First-principles data

At the Boltzmann equation in r²SCAN level, scandium aluminate (ScAlO$_{3}$) [Pnma, no. 62] (temperature: 300, grain: 20) shows a r2SCAN BTE lattice thermal conductivity at 300 K, averaged over x, y and z of 22.80 W/(m·K), a smallest principal value of the lattice thermal conductivity tensor at 300 K from the Boltzmann transport equation with r²SCAN of 12.78 W/(m·K), a ratio of maximum to minimum directional lattice thermal conductivity at 300 K from the Boltzmann transport equation with the r2SCAN functional of 2.72, a mean fractional phonon linewidth at T = 300 K from r²SCAN Boltzmann transport calculations of 0.90 %, a fraction of the phonon thermal conductivity carried by interband tunneling at 300 K (r2SCAN BTE) of 2.00 % and an average lattice thermal conductivity at 300 K for a grain size of 20 nm (r2SCAN) of 7.6 W/(m·K).

According to DFT (r2SCAN), Sc$_{5}$TiP$_{6}$ [C2/m, no. 12] has an average Bader volume per Sc atom of 10.4 Å3, an average Bader volume per Ti atom of 10.1 Å3 and an average Bader volume per P atom of 25.9 Å3.

At the DFT (r2SCAN) level, Cs$_{2}$Cu$_{3}$ZrF$_{12}$ [P2$_{1}$/m, no. 11] shows a m*$_{DOS}$ (electrons) of 5.3 m₀, an effective density of states at the conduction band edge at 300 K of 3.1e+20 per cm³, a CB1–CB2 separation within the CBM spin channel of 0.29 eV, an energy offset to the CBM of the other spin channel of 0.53 eV, a m$_{dh}$* of 11 m₀ and a N$_{v}$ at 300 K of 9.3e+20 per cm³.

At the DFT (r2SCAN) level, YHf$_{2}$Ir$_{3}$ [P4/mmm, no. 123] shows a hyperbolic spectral bandwidth Δ(ħω) of 0.00 eV and an average interband ε₂ between 800 and 2500 nm of 36.

At the r²SCAN+rVV10 with HSE06 band edges level, magnesium substituting for aluminum (Mg$_\text{Al}$) in ordered Ga$_{0.75}$Al$_{0.25}$Sb [P-43m, no. 215] shows an ε(0/−) − E$_{v}$ of 0.02 eV and an E$_{c}$ − ε(0/−) of 1.04 eV.

According to DFT (r2SCAN), the trigonal Al$_{6}$La$_{5}$NdO$_{18}$ (01-11) surface [P321, No. 150] has an E$_{surf}$ of 1.6 J m-2.

According to hybrid DFT (HSE06), antimony substituting for tellurium (Sb$_\text{Te}$) (site 4 of 5) in Hg$_{5}$ZnSeTe$_{5}$ [P1, no. 1] (on 1 of 15 sublattice sites) has a calculated E$_{LUMO}$ − E$_{HOMO}$ of 0.000 eV.

At the r²SCAN+U level, InGaCrF$_{6}$ [C2, no. 5] shows a 11 component of the elastic stiffness tensor in Voigt notation of 63.7 GPa, a 12 component of the elastic stiffness tensor in Voigt notation of 38.3 GPa, a 13 component of the elastic stiffness tensor in Voigt notation of 21.3 GPa, a 22 component of the elastic stiffness tensor in Voigt notation of 68.4 GPa, a 23 component of the elastic stiffness tensor in Voigt notation of 21.2 GPa and a 33 component of the elastic stiffness tensor in Voigt notation of 32.8 GPa.

At the SevenNet-l3i5 (machine-learned potential) level, Ag$_{4}$Al [Immm, no. 71] shows a lowest q = 0 optical phonon frequency ν$_{opt}$ (minus sign if imaginary) of 46.09 1/cm.

According to r²SCAN+rVV10, the Pbca PdSe$_{2}$(001)/F-43m SiGe(110) interface has a work per unit area to separate the interface into two free surfaces of 0.88 J m-2 and a shortest interatomic distance across the interface of 2.31 angstrom.

At the r²SCAN+U level, the interchange of one As atom and one Co atom in CoAs$_{2}$O$_{6}$ [P-31m, no. 162] (charge: 0) shows a formation energy of a close antisite pair of 4.30 eV.

At the rev-vdW-DF2 level, InSnSb [P3m1, no. 156] (uniaxial [0001] strain of +0.75%) shows a volume of 30 A^3/atom.